DFT results

Crystal; Symmetry; Method; Result
In3AlSb4; R3m; MACE-MPA-0 (machine-learned potential); conventional cell volume (hexagonal axes, 24 atoms) 827.6 Å³
MoPd5; Cmmm; EAM (force field); "conventional cell volume (12 atoms) 183.2 Å³; volume per atom 15.26 Å³"
Co5O8; C2; r²SCAN+U; "conventional cell volume (26 atoms) 257.7 Å³; volume per atom 9.910 Å³"
L12 PtFe3; -; LAK; "conventional cell volume (Z = 1) 55.00 Å³; volume per atom 13.75 Å³"
calcium silicon nitride (CaSiN2); I-42d; r2SCAN meta-GGA; conventional cell volume (Z = 4) 191.7 Å³
CrMnV2O7; C2; DFT-LDA; conventional cell volume (Z = 2) 248.7 Å³
InGaAl2N4; Pm; PET-OMat-S (machine-learned potential); "conventional cell volume 97.11 Å³; number of atoms in the cell 8; volume per atom 12.14 Å³"
CdIn2SiAs2P2; Fmm2; DFT-LDA; "conventional cell volume 766.8 Å³; number of formula units Z 4"
Ni5CdO8; P1; PBE+U; "conventional cell volume 151.3 Å³; number of atoms in the cell 14; volume per atom 10.81 Å³"
Hg2AsF; P3m1; SevenNet-0 (machine-learned potential); conventional cell volume (4 atoms) 95.28 Å³
In2SbAs; P-4m2; r²SCAN+rVV10; "conventional cell volume 125.3 Å³; number of formula units Z 1"
Sn2SiGeO8; Cmmm; MACE-MPA-0 (machine-learned potential); "conventional cell volume 255.5 Å³; number of formula units Z 2"
CrFeP2; Pmn21; r2SCAN meta-GGA; "conventional cell volume 98.72 Å³; number of formula units Z 2; volume per atom 12.34 Å³"
zirconium nitride (ZrN); P63/mmc; MACE-MPA-0 (machine-learned potential); "conventional cell volume 50.26 Å³; number of atoms in the cell 4; volume per atom 12.56 Å³"
MgZn2O3; Cc; SevenNet-l3i5 (machine-learned potential); "conventional cell volume 296.4 Å³; number of atoms in the cell 24; volume per atom 12.35 Å³"
Ag2B4O7; Fdd2; HSE06 hybrid DFT; "conventional cell volume (Z = 16) 2248 Å³; volume per atom 10.81 Å³"
germanium disulfide (GeS2); P42/nmc; PBE+D3(BJ); "conventional cell volume 131.2 Å³; number of formula units Z 2"
Ca3In; P63/m; r2SCAN meta-GGA; "conventional cell volume 275.4 Å³; number of atoms in the cell 8"
CdBeTe2; Pna21; HSE06 hybrid DFT; "conventional cell volume 448.3 Å³; number of formula units Z 4"
Ge4SnSTe4; R-3m; PET-OMAD-S (machine-learned potential); "conventional cell volume (hexagonal axes) 755.3 Å³; number of formula units Z 3"
Mg2Ga2S5; P-3m1; rev-vdW-DF2; "conventional cell volume 182.0 Å³; number of formula units Z 1"
Ag5CuSn6; R-3; GGA-PBEsol; "conventional cell volume (hexagonal axes, Z = 3) 785.1 Å³; volume per atom 21.81 Å³"
lanthanum (La); P6/mmm; r2SCAN meta-GGA; "conventional cell volume (3 atoms) 111.8 Å³; volume per atom 37.28 Å³"
LiGaSTe; R3m; PET-MAD-S 1.6+D3(BJ) (machine-learned potential); "conventional cell volume (hexagonal axes) 293.8 Å³; number of atoms in the cell 12; volume per atom 24.48 Å³"